DFT results

PET-OMAD-S (machine-learned potential) run on Zr4Cu3 [I4/mmm, No. 139] finished: volume of the unit cell (14 atoms) = 247.1 Å³, volume per atom = 17.65 Å³
DFT-r2SCAN run on CaSc4Ni5 [P4/mmm] finished: cell volume V = 163.4 Å³, number of formula units Z = 1
r²SCAN+rVV10 run on Ag2HgSnTe4 [I-4, No. 82] finished: cell volume V (16 atoms) = 533.4 Å³
MACE-MPA-0 (machine-learned potential) run on NbTi2O6 [P-3m1, No. 164] finished: volume of the unit cell (Z = 1) = 89.91 Å³, volume per atom = 9.989 Å³
PET-OMat-S (machine-learned potential) run on PdCo2PtSn2 [P3m1, No. 156] finished: cell volume (Z = 1) = 95.17 Å³
DFT-r2SCAN run on In2AlAs2Sb [Imm2, No. 44] finished: unit cell volume = 343.8 Å³, number of formula units Z = 2
DFT-r2SCAN run on Y4ThAs5 [I4/m] finished: conventional cell volume (20 atoms) = 504.6 Å³
DFT-PBEsol run on Na2H4ScO4Cl [P4/nmm, No. 129] finished: cell volume = 309.0 Å³, number of atoms in the cell = 24
DFT-r2SCAN run on ordered Sn0.5Ge0.5 [P-6m2, No. 187] finished: unit cell volume (4 atoms) = 115.2 Å³
DFT-HSE06 run on HfNb2Mo3N6 [P312, No. 149] finished: unit cell volume (Z = 1) = 124.4 Å³
DFT-r2SCAN run on RbBF4 [I4_1/amd, No. 141] finished: volume of the unit cell (Z = 4) = 355.0 Å³
DFT-r2SCAN run on Ni7GeAs2 [Pnma, No. 62] finished: unit-cell volume (Z = 4) = 489.6 Å³
DFT-r2SCAN run on TiB [Cmcm] finished: cell volume V = 84.65 Å³, number of atoms in the cell = 8, volume per atom = 10.58 Å³
r²SCAN+SOC run on V4W [R-3m, No. 166] finished: unit cell volume (hexagonal axes, 15 atoms) = 206.5 Å³
DFT-r2SCAN run on Zr3Ir4Ge2Si2 [Immm, No. 71] finished: volume of the unit cell = 356.0 Å³, number of formula units Z = 2, volume per atom = 16.18 Å³
PET-OMAD-S (machine-learned potential) run on rock-salt HfN finished: unit-cell volume = 90.95 Å³, number of formula units Z = 4, volume per atom = 11.37 Å³
DFT-r2SCAN run on LaCd2 [P6/mmm] finished: unit-cell volume = 80.25 Å³, number of formula units Z = 1, volume per atom = 26.75 Å³
DFT-r2SCAN run on Mn4Pd8MgInBi2 [C2/m, No. 12] finished: unit cell volume = 538.8 Å³, number of formula units Z = 2
PET-MAD-S 1.6 (machine-learned potential) run on InBSBr4 [F-43m] finished: unit cell volume (Z = 4) = 874.9 Å³
DFT-r2SCAN run on FePSe [P2_1/c, No. 14] finished: unit cell volume (Z = 4) = 173.3 Å³
DFT-PBEsol run on NdBi2O4I [P4/mmm, No. 123] finished: unit cell volume (Z = 1) = 147.9 Å³, volume per atom = 18.49 Å³
r²SCAN+U run on Na2NiVF7 [Imma, No. 74] finished: unit cell volume = 550.4 Å³, number of atoms in the cell = 44, volume per atom = 12.51 Å³
DFT-r2SCAN run on RhLi7 [Fm-3m, No. 225] finished: volume of the unit cell (Z = 4) = 497.5 Å³, volume per atom = 15.55 Å³
DFT-PBEsol run on In2ScGaAl4O12 [P1] finished: unit cell volume = 224.1 Å³, number of atoms in the cell = 20
DFT-HSE06 run on Cu3HgZn2GaSiTe8 [P2] finished: cell volume (Z = 1) = 453.6 Å³, volume per atom = 28.35 Å³
DFT-r2SCAN run on RbPaS3 [Pm-3m, No. 221] finished: volume of the conventional unit cell = 145.1 Å³, number of formula units Z = 1
SevenNet-0 (machine-learned potential) run on In3IrO [R-3c] finished: conventional cell volume (hexagonal axes, Z = 6) = 540.5 Å³
DFT-PBEsol run on Sn2WO5 [Cmcm, No. 63] finished: conventional cell volume (Z = 4) = 558.1 Å³, volume per atom = 17.44 Å³
N12-SX run on HgPbSe2 [P-4m2, No. 115] finished: unit cell volume (4 atoms) = 138.6 Å³
DFT-r2SCAN run on CsRb5O3 [Amm2, No. 38] finished: volume of the unit cell = 445.0 Å³, number of atoms in the cell = 18
DFT-PBEsol run on MgAgAs-type LuNiSb finished: unit cell volume = 236.5 Å³, number of formula units Z = 4
DFT-r2SCAN run on NiV4S8 [C2/m] finished: volume of the conventional unit cell = 440.7 Å³, number of atoms in the cell = 26